According to r2SCAN, Hf3 Mn2 Ni1 (#123) has a lightness (L*) of 74, a CIE 1976 a* coordinate of 3, a b* value of -3 and a CIELAB chroma of 4.
At the r2SCAN level, Ge3 S1 Se4 Y8 (#166) shows a lightness (L*) of 63, a CIE 1976 a* coordinate of 2, a b* value of 1 and a CIELAB chroma of 2.
At the r2SCAN level, Hf1 Nb1 O1 Sc2 (#123) shows a lightness (L*) of 79, a CIE 1976 a* coordinate of 1, a b* value of 2 and a CIELAB chroma of 3.
According to r2SCAN, HfNb15 (Pm-3m) has a lightness (L*) of 77, a CIE 1976 a* coordinate of 3, a b* value of -4 and a CIELAB chroma of 5.
According to r²SCAN+rVV10, B1 lanthanum monophosphide has a lightness (L*) of 63, a CIE 1976 a* coordinate of 3, a b* value of 2 and a CIELAB chroma of 3.
At the r2SCAN level, Ga1 Ru5 Y6 (#71) shows a lightness (L*) of 74, a CIE 1976 a* coordinate of 4, a b* value of 10 and a CIELAB chroma of 11.
At the r2SCAN level, Ba2Cu3InGe4 (P-4m2) shows a lightness (L*) of 73, a CIE 1976 a* coordinate of 2, a b* value of -1 and a CIELAB chroma of 2.
At the r²SCAN+rVV10 level, Al1 Ba3 O1 (#221) shows a lightness (L*) of 69, a CIE 1976 a* coordinate of -1, a b* value of 3 and a CIELAB chroma of 3.
At the r2SCAN level, Nb2 Rh9 W1 (#123) shows a lightness (L*) of 85, a CIE 1976 a* coordinate of -1, a b* value of -3 and a CIELAB chroma of 3.
According to r2SCAN, As1 Ge1 Pd2 (#26) has a lightness (L*) of 79, a CIE 1976 a* coordinate of 0.00, a b* value of 3 and a CIELAB chroma of 3.
According to r2SCAN, Hf1 Ru2 Ta1 (#123) has a lightness (L*) of 75, a CIE 1976 a* coordinate of -4, a b* value of -4 and a CIELAB chroma of 5.
According to r2SCAN, As2 Pd2 Sr1 (#139) has a lightness (L*) of 74, a CIE 1976 a* coordinate of -1, a b* value of 10 and a CIELAB chroma of 10.
At the r2SCAN level, Ir3 Ru1 Ti4 (#69) shows a lightness (L*) of 78, a CIE 1976 a* coordinate of -2, a b* value of -3 and a CIELAB chroma of 3.
At the r2SCAN level, PdAg8Au3 (P2/m) shows a lightness (L*) of 89, a CIE 1976 a* coordinate of -2, a b* value of 16 and a CIELAB chroma of 16.
At the r2SCAN level, Cu1 Hf4 Ir3 (#139) shows a lightness (L*) of 76, a CIE 1976 a* coordinate of -1, a b* value of 13 and a CIELAB chroma of 13.
At the r2SCAN level, PdPt5Bi (P4/mmm) shows a lightness (L*) of 86, a CIE 1976 a* coordinate of 0.00, a b* value of 5 and a CIELAB chroma of 5.
At the r2SCAN level, Ga4 Ni3 Y2 Zn1 (#115) shows a lightness (L*) of 78, a CIE 1976 a* coordinate of 3, a b* value of 8 and a CIELAB chroma of 9.
According to r²SCAN+rVV10, Rh1 Te4 Ti1 (#12) has a lightness (L*) of 72, a CIE 1976 a* coordinate of 5, a b* value of -4 and a CIELAB chroma of 6.
At the r2SCAN level, MgNi4Ga8 (I4/mmm) shows a lightness (L*) of 79, a CIE 1976 a* coordinate of 2, a b* value of 2 and a CIELAB chroma of 3.
According to r2SCAN, Au1 Sc2 (#189) has a lightness (L*) of 71, a CIE 1976 a* coordinate of 7, a b* value of -2 and a CIELAB chroma of 7.
According to r2SCAN, Cu1 Rh4 Ti5 (#123) has a lightness (L*) of 69, a CIE 1976 a* coordinate of 6, a b* value of -6 and a CIELAB chroma of 9.
According to r2SCAN, Ba1 N4 Zr3 (#194) has a lightness (L*) of 53, a CIE 1976 a* coordinate of 48, a b* value of 11 and a CIELAB chroma of 49.
At the r2SCAN level, Co1 In5 Yb1 (#123) shows a lightness (L*) of 85, a CIE 1976 a* coordinate of -1, a b* value of 2 and a CIELAB chroma of 2.
According to r2SCAN, La3Pd4Zn4 (Immm) has a lightness (L*) of 78, a CIE 1976 a* coordinate of 2, a b* value of 8 and a CIELAB chroma of 9.
According to r2SCAN, Mg3 Pd1 Ru2 Sn3 (#189) has a lightness (L*) of 71, a CIE 1976 a* coordinate of 4, a b* value of 1 and a CIELAB chroma of 4.
At the r2SCAN level, Ga4 Pd3 Zr2 (#64) shows a lightness (L*) of 76, a CIE 1976 a* coordinate of 2, a b* value of 8 and a CIELAB chroma of 8.
At the r2SCAN level, Cu6 Sn1 Y12 (#204) shows a lightness (L*) of 78, a CIE 1976 a* coordinate of -1, a b* value of 3 and a CIELAB chroma of 4.
At the r²SCAN+rVV10 level, Cs1 Se2 (#15) shows a lightness (L*) of 57, a CIE 1976 a* coordinate of -7, a b* value of 6 and a CIELAB chroma of 9.
At the r2SCAN level, Cr4RuPd (F-43m) shows a lightness (L*) of 86, a CIE 1976 a* coordinate of -1, a b* value of -1 and a CIELAB chroma of 1.
According to r2SCAN, B6 Cr2 Pa1 (#71) has a lightness (L*) of 79, a CIE 1976 a* coordinate of 0.00, a b* value of 10 and a CIELAB chroma of 10.
According to r2SCAN, V2 Zn3 (#139) has a lightness (L*) of 79, a CIE 1976 a* coordinate of 0.00, a b* value of -4 and a CIELAB chroma of 5.
At the r2SCAN level, Al12 Co1 Fe1 (#38) shows a lightness (L*) of 84, a CIE 1976 a* coordinate of 1, a b* value of 1 and a CIELAB chroma of 2.